First-principles data

lanthanum zirconium oxide (C2/m), V(O) center, 2c position, (x, y, z) = (0, 0, 0.5) by r2SCAN with HSE06 band edges → (2+/+) defect level above the top of the valence band 3.27 eV, (2+/+) defect level below the bottom of the conduction band 2.36 eV, (+/0) defect level above the top of the valence band 4.05 eV, (+/0) defect level below the bottom of the conduction band 1.58 eV, (0/−) defect level above the top of the valence band 5.09 eV, (0/−) defect level below the bottom of the conduction band 0.55 eV
CaBi2O4 (C2/m) by r²SCAN → single-crystal elastic constant C11 86.1 GPa, single-crystal elastic constant C12 21.5 GPa, single-crystal elastic constant C13 19.6 GPa, single-crystal elastic constant C22 143 GPa, single-crystal elastic constant C23 48.4 GPa, single-crystal elastic constant C33 83.2 GPa
PtLi2I6 (R-3) by HSE → calculated min. direct gap 2.10 eV, calculated E_g^SOC 1.43 eV, calculated lowest direct energy gap with spin–orbit effects 1.80 eV
Al2Nb5C3 (R-3m) by r²SCAN → volume-normalized absorption cross section of a small nanosphere in water (400–700 nm) 11 μm²/μm³, volume-normalized absorption cross section of a small nanosphere in water (700–1350 nm) 4.1 μm²/μm³
C32H20Co2N2O8 (C2/m) by r2SCAN+rVV10 → mean atoms-in-molecules (AIM) charge on N -1.26 e, mean atoms-in-molecules (AIM) charge on H 0.07 e, mean atoms-in-molecules (AIM) charge on Co 1.18 e, mean atoms-in-molecules (AIM) charge on C 0.26 e, mean atoms-in-molecules (AIM) charge on O -1.19 e
AlNi4Sc2Ge3 (P-4m2) by r²SCAN → 4s-projected electron count per Ge site in the occupied bands 1.4, centre of gravity of the occupied Ge 4s states with respect to the Fermi energy -9.44 eV, 4p-projected electron count per Ge site in the occupied bands 3.2, centre of gravity of the occupied Ge 4p states with respect to the Fermi energy -3.70 eV
yttrium metaborate (Ibam), Be(B) center, 4b (0.5, 0, 0.25) by r2SCAN with HSE06 band edges (remark: further charges may be stable) → unpaired electron count at charge 0 1, unpaired electron count at charge -1 0.00
Al5NiMnHf (I4mm) by r²SCAN → calculated E_g^SOC 0.00 eV
ordered GaAs0.25P0.75 (I-42m) by GGA-PBEsol → lowest zone-center optical phonon frequency (negative if imaginary) 90.80 1/cm
Si0.21Sb0.13Te0.66 glass by r2SCAN+rVV10 (remark: a learned potential made the glass) → electronic contribution to the dielectric constant 12.1, static dielectric constant κ 20.1
Co5B16 (Pmma) by r²SCAN → √⟨u²⟩ per Cartesian component for Co at 298 K 0.055 angstrom, √⟨u²⟩ per Cartesian component for B at 298 K 0.062 angstrom
Pr8B7Cl7 (P-1) by r²SCAN → mean atoms-in-molecules (AIM) basin volume for Pr 22.0 Å^3, mean atoms-in-molecules (AIM) basin volume for B 12.9 Å^3, mean atoms-in-molecules (AIM) basin volume for Cl 27.4 Å^3
carbon-hydrogen glass (81 at.% C and 19 at.% H, ρ = 2.482 g/cm³) by r2SCAN+rVV10 (remark: a learned potential made the glass) → harmonic phonon specific heat at 100 K 0.103 J/g·K, harmonic phonon specific heat at 150 K 0.241 J/g·K, harmonic phonon specific heat at 200 K 0.409 J/g·K, harmonic phonon specific heat at 250 K 0.589 J/g·K, harmonic phonon specific heat at room temperature 0.769 J/g·K, harmonic phonon specific heat at 400 K 1.10 J/g·K
In4Fe3 (C2/m), external pressure of 8 GPa by GGA-PBEsol → N(E) within ~0.4 eV of E_F 0.825 states/eV per atom, maximum spin magnetic moment on a single atom 1.869 Bohr magnetons
Si0.55La0.36Mg0.09O1.73 glass by r2SCAN+rVV10 (remark: a learned potential made the glass; this method failed its lab check; its conductivities tend to be low) → Allen–Feldman thermal conductivity κ_AF at T = 600 K 0.758 W/mK
PbTi3O7(100) [P2_1/m] deposited on Bi2In4S9(001) [P2_1/m] by r2SCAN+rVV10 with HSE06 band edges → barrier height for holes going from PbTi3O7 to Bi2In4S9 -0.86 eV
Ce3Pb3Sn4 (Cmmm) by r²SCAN → magnetic moment per atom 0.11 Bohr magnetons per atom
Sn2CaI6 (R-3m) by r2SCAN+rVV10 → minimum calcium–iodine bond distance d_min 3.13 angstrom, minimum tin–iodine bond distance d_min 3.18 angstrom
CrNb2 (I4/mmm) by r²SCAN → μ_Nb -0.13 Bohr magnetons, μ_Cr 0.63 Bohr magnetons
Cu3Se4 (C2/m) by r²SCAN → single-crystal elastic constant C11 114 GPa, single-crystal elastic constant C12 70.8 GPa, single-crystal elastic constant C13 59.5 GPa, single-crystal elastic constant C22 136 GPa, single-crystal elastic constant C23 47.9 GPa, single-crystal elastic constant C33 103 GPa
In2Zn3Te6 (R3), hole carriers by HSE06 + SOC → thermopower at 900 K for a doping level of 1e+18 cm⁻³ 618 μV/K, thermopower at 900 K for a doping level of 1e+19 cm⁻³ 421 μV/K, thermopower at 900 K for a doping level of 1e+20 cm⁻³ 229 μV/K, thermopower at 900 K for a doping level of 1e+21 cm⁻³ 77 μV/K
Ir2ScY2 (P4/mbm) by r²SCAN → electronic DOS at the Fermi energy 0.56 per eV per atom
Pd4ScBa2Sb3 (P-4m2) by r²SCAN → formation energy per atom -0.91 eV per atom
CoMgGe2O6 (P-1), T = 300 K by r2SCAN+U → frequency below which phonons contribute 50% of κ_L in 100 nm grains 95 1/cm, frequency below which phonons contribute 90% of κ_L in 100 nm grains 238 1/cm
SnAu2CaSe4 (I222) by r2SCAN+rVV10 (remark: elastically unstable) → single-crystal elastic constant C44 0.5 GPa, single-crystal elastic constant C55 17.9 GPa, single-crystal elastic constant C66 -4.0 GPa
CoMn5S8 (F-43m) by r²SCAN → μ_Co -2.25 Bohr magnetons
Mo6Mg4Ag3O24 (P-1) by r²SCAN → single-crystal elastic constant C24 -8.9 GPa, single-crystal elastic constant C25 -1.0 GPa, single-crystal elastic constant C26 -9.0 GPa, single-crystal elastic constant C34 -6.3 GPa, single-crystal elastic constant C35 1.9 GPa, single-crystal elastic constant C36 -3.6 GPa
UScLiSe4 (Imma) by r2SCAN+rVV10 → mean atoms-in-molecules (AIM) basin volume for Li 4.2 Å^3, mean atoms-in-molecules (AIM) basin volume for Sc 10.8 Å^3, mean atoms-in-molecules (AIM) basin volume for U 20.8 Å^3, mean atoms-in-molecules (AIM) basin volume for Se 37.1 Å^3
AuCuS4 (P2/c) by r2SCAN + SOC (remark: The undoped crystal's own electrons and holes change the coefficient by 10 μV/K or more up to 10¹⁸ per cm³ at 300 K, up to 10¹⁹ at 600 K and up to 10²⁰ at 900 K, and the second set's often at heavier doping and lower temperature too. Those values, of which some even have their sign reversed, hang on the gap, and on giving electrons and holes the same relaxation time. r2SCAN usually makes a gap too narrow. HSE06 gives these bands a gap of 0.71 eV) → intrinsic conductivity per unit relaxation time (σ/τ) at room temperature 0.043 ×10¹⁸ per Ω m s, intrinsic conductivity per unit relaxation time (σ/τ) at T = 600 K 0.96 ×10¹⁸ per Ω m s, intrinsic conductivity per unit relaxation time (σ/τ) at T = 900 K 3.7 ×10¹⁸ per Ω m s
Mn2YbSr3O8 (Amm2) by r2SCAN+U → mean atoms-in-molecules (AIM) charge on Sr 1.59 e, mean atoms-in-molecules (AIM) charge on Yb 2.00 e, mean atoms-in-molecules (AIM) charge on Mn 1.92 e, mean atoms-in-molecules (AIM) charge on O -1.32 e
silicon calcium boron oxynitride glass (Ca/(Si+Ca+B) = 0.17, B/(Si+Ca+B) = 0.11, N/(N+O) = 0.59) by r2SCAN+rVV10 (remark: a learned potential made the glass) → longitudinal speed of sound 7.60 km/s, v_T 4.38 km/s
TlAsO3 (P-31c) by r2SCAN+rVV10 → E_hull 0.0 meV per atom, cohesion energy 4.08 eV per atom, density ρ 6.99 g/cm3, DFT+SOC formation energy -1.258 eV per atom